DFT results

[r2SCAN + SOC] Tm(OH)2Cl (P2_1/m), electrons as charge carriers: maximum power factor divided by relaxation time at 300 K = 4.4 ×10¹⁰ W/(m K² s), maximum power factor divided by relaxation time at 600 K = 12 ×10¹⁰ W/(m K² s), maximum power factor divided by relaxation time at 900 K = 22 ×10¹⁰ W/(m K² s)
[HSE06 + SOC] Ba2TeSe (R-3m), holes: maximum power factor divided by relaxation time at 300 K = 5.5 ×10¹⁰ W/(m K² s), maximum power factor divided by relaxation time at 600 K = 20 ×10¹⁰ W/(m K² s), maximum power factor divided by relaxation time at 900 K = 36 ×10¹⁰ W/(m K² s)
[r2SCAN + SOC] CuZn2AlSe4 (I-42m), electrons as charge carriers: maximum power factor divided by relaxation time at 300 K = 1.5 ×10¹⁰ W/(m K² s), maximum power factor divided by relaxation time at 600 K = 4.1 ×10¹⁰ W/(m K² s), maximum power factor divided by relaxation time at 900 K = 7.3 ×10¹⁰ W/(m K² s)
[HSE06 + SOC] Cu4TiSe4 (I-42m), hole carriers: maximum PF/τ at 300 K with a Seebeck coefficient of at least 100 μV/K in magnitude = 16 ×10¹⁰ W/(m K² s)
[r2SCAN + SOC] Ca2Sb2O7 (Fd-3m), electrons (remark: The undoped crystal's own electrons and holes change the coefficient by 10 μV/K or more up to 10¹⁸ per cm³ at 600 K and up to 10¹⁹ at 900 K, and the second set's often at heavier doping and lower temperature too. Those values hang on the gap, and on giving electrons and holes the same relaxation time. r2SCAN usually makes a gap too narrow. HSE06 gives these bands a gap of 1.44 eV): maximum power factor divided by relaxation time at 300 K = 2.2 ×10¹⁰ W/(m K² s), maximum power factor divided by relaxation time at 600 K = 6.1 ×10¹⁰ W/(m K² s), maximum power factor divided by relaxation time at 900 K = 11 ×10¹⁰ W/(m K² s)
[r2SCAN + SOC] BaGa(BO3)F2 (P6_3/m), electrons as charge carriers: maximum power factor divided by relaxation time at 300 K = 2.9 ×10¹⁰ W/(m K² s), maximum power factor divided by relaxation time at 600 K = 8.0 ×10¹⁰ W/(m K² s), maximum power factor divided by relaxation time at 900 K = 15 ×10¹⁰ W/(m K² s)
[HSE06 + SOC] Al2SbAs (P-4m2), electrons as charge carriers: maximum power factor divided by relaxation time at 300 K = 4.5 ×10¹⁰ W/(m K² s), maximum power factor divided by relaxation time at 600 K = 18 ×10¹⁰ W/(m K² s), maximum power factor divided by relaxation time at 900 K = 41 ×10¹⁰ W/(m K² s)
[r2SCAN + SOC] Rb2NaRhF6 (Fm-3m), hole carriers (remark: The holes are so heavy that they may hop rather than move in bands, which the calculation assumes): maximum power factor divided by relaxation time at 300 K = 3.5 ×10¹⁰ W/(m K² s), maximum power factor divided by relaxation time at 600 K = 2.5 ×10¹⁰ W/(m K² s), maximum power factor divided by relaxation time at 900 K = 2.3 ×10¹⁰ W/(m K² s)
[r2SCAN + SOC] double perovskite Ca2ScSbO6, electrons as charge carriers: maximum PF/τ at 300 K with a Seebeck coefficient of at least 100 μV/K in magnitude = 9.0 ×10¹⁰ W/(m K² s)
[r2SCAN + SOC] tetragonal Y2Ge2O7, hole carriers (remark: The holes are so heavy that they may hop rather than move in bands, which the calculation assumes): maximum power factor divided by relaxation time at 300 K = 7.1 ×10¹⁰ W/(m K² s), maximum power factor divided by relaxation time at 600 K = 7.6 ×10¹⁰ W/(m K² s)
[HSE06 + SOC] Mg6SiO8 (Fm-3m), electrons as charge carriers: maximum power factor divided by relaxation time at 300 K = 2.6 ×10¹⁰ W/(m K² s), maximum power factor divided by relaxation time at 600 K = 7.2 ×10¹⁰ W/(m K² s), maximum power factor divided by relaxation time at 900 K = 13 ×10¹⁰ W/(m K² s)
[HSE06 + SOC] ZrSn2Se4 (Pbam), electrons: maximum power factor divided by relaxation time at 300 K = 22 ×10¹⁰ W/(m K² s), maximum power factor divided by relaxation time at 600 K = 35 ×10¹⁰ W/(m K² s), maximum power factor divided by relaxation time at 900 K = 44 ×10¹⁰ W/(m K² s)
[HSE06 + SOC] Y2Hf2O5Se2 (I4/mmm), electrons as charge carriers: maximum PF/τ at 300 K with a Seebeck coefficient of at least 100 μV/K in magnitude = 5.5 ×10¹⁰ W/(m K² s)
[HSE06 + SOC] Cu2SiTe2Se (Cmc2_1), hole carriers: maximum power factor divided by relaxation time at 300 K = 12 ×10¹⁰ W/(m K² s), maximum power factor divided by relaxation time at 600 K = 26 ×10¹⁰ W/(m K² s), maximum power factor divided by relaxation time at 900 K = 39 ×10¹⁰ W/(m K² s)
[r2SCAN + SOC] Ge3Se2S (C2/m), holes (remark: The undoped crystal's own electrons and holes change the coefficient by 10 μV/K or more up to 10¹⁸ per cm³ at 300 K, up to 10¹⁹ at 600 K and up to 10¹⁹ at 900 K, and the second set's often at heavier doping and lower temperature too. Those values hang on the overlap, and on giving electrons and holes the same relaxation time. r2SCAN can close a real gap. HSE06 gives these bands a gap of 0.15 eV): maximum power factor divided by relaxation time at 300 K = 6.0 ×10¹⁰ W/(m K² s), maximum power factor divided by relaxation time at 600 K = 30 ×10¹⁰ W/(m K² s), maximum power factor divided by relaxation time at 900 K = 71 ×10¹⁰ W/(m K² s)
[r2SCAN + SOC] Sb2TeS2 (R3m), hole carriers (remark: The undoped crystal's own electrons and holes change the coefficient by 10 μV/K or more up to 10¹⁸ per cm³ at 600 K and up to 10¹⁹ at 900 K, and the second set's often at heavier doping and lower temperature too. Those values hang on the gap, and on giving electrons and holes the same relaxation time. r2SCAN usually makes a gap too narrow. HSE06 gives these bands a gap of 0.70 eV): maximum power factor divided by relaxation time at 300 K = 28 ×10¹⁰ W/(m K² s), maximum power factor divided by relaxation time at 600 K = 71 ×10¹⁰ W/(m K² s), maximum power factor divided by relaxation time at 900 K = 110 ×10¹⁰ W/(m K² s)
[HSE06 + SOC] LiBiF4 (I4_1/a), hole carriers: maximum power factor divided by relaxation time at 300 K = 9.0 ×10¹⁰ W/(m K² s), maximum power factor divided by relaxation time at 600 K = 20 ×10¹⁰ W/(m K² s), maximum power factor divided by relaxation time at 900 K = 25 ×10¹⁰ W/(m K² s)
[r2SCAN + SOC] Ag6Te2Se (C2/m), electrons as charge carriers (remark: The undoped crystal's own electrons and holes change the coefficient by 10 μV/K or more up to 10¹⁸ per cm³ at 300 K, up to 10¹⁹ at 600 K and up to 10¹⁹ at 900 K, and the second set's often at heavier doping and lower temperature too. Those values hang on the gap, and on giving electrons and holes the same relaxation time. r2SCAN usually makes a gap too narrow. HSE06 gives these bands a gap of 0.07 eV): maximum PF/τ at 300 K with a Seebeck coefficient of at least 100 μV/K in magnitude = 2.4 ×10¹⁰ W/(m K² s), maximum PF/τ at 600 K with a Seebeck coefficient of at least 100 μV/K in magnitude = 5.5 ×10¹⁰ W/(m K² s)
[r2SCAN + SOC] BaGeN2 (Cmce), holes: maximum power factor divided by relaxation time at 300 K = 8.6 ×10¹⁰ W/(m K² s), maximum power factor divided by relaxation time at 600 K = 32 ×10¹⁰ W/(m K² s), maximum power factor divided by relaxation time at 900 K = 50 ×10¹⁰ W/(m K² s)
[HSE06 + SOC] BiInSe2 (R3m), hole carriers: maximum PF/τ at 300 K with a Seebeck coefficient of at least 100 μV/K in magnitude = 16 ×10¹⁰ W/(m K² s)
[r2SCAN + SOC] SrCaGa4O8 (Imm2), electrons: maximum power factor divided by relaxation time at 300 K = 2.5 ×10¹⁰ W/(m K² s), maximum power factor divided by relaxation time at 600 K = 6.9 ×10¹⁰ W/(m K² s), maximum power factor divided by relaxation time at 900 K = 12 ×10¹⁰ W/(m K² s)
[HSE06 + SOC] Hf2FePdSb2 (I-42d), electrons: maximum power factor divided by relaxation time at 300 K = 6.6 ×10¹⁰ W/(m K² s), maximum power factor divided by relaxation time at 600 K = 25 ×10¹⁰ W/(m K² s), maximum power factor divided by relaxation time at 900 K = 50 ×10¹⁰ W/(m K² s)
[r2SCAN + SOC] P (P-3m1), holes (remark: The undoped crystal's own electrons and holes change the coefficient by 10 μV/K or more up to 10¹⁹ per cm³ at 600 K and up to 10²⁰ at 900 K, and the second set's often at heavier doping and lower temperature too. Those values, of which some even have their sign reversed, hang on the gap, and on giving electrons and holes the same relaxation time. r2SCAN usually makes a gap too narrow. HSE06 gives these bands a gap of 0.81 eV): maximum power factor divided by relaxation time at 300 K = 14 ×10¹⁰ W/(m K² s), maximum power factor divided by relaxation time at 600 K = 28 ×10¹⁰ W/(m K² s), maximum power factor divided by relaxation time at 900 K = 42 ×10¹⁰ W/(m K² s)
[r2SCAN + SOC] Rb3(CO3)F (R-3c), hole carriers (remark: The holes are so heavy that they may hop rather than move in bands, which the calculation assumes): maximum power factor divided by relaxation time at 300 K = 3.6 ×10¹⁰ W/(m K² s), maximum power factor divided by relaxation time at 600 K = 2.5 ×10¹⁰ W/(m K² s), maximum power factor divided by relaxation time at 900 K = 1.8 ×10¹⁰ W/(m K² s)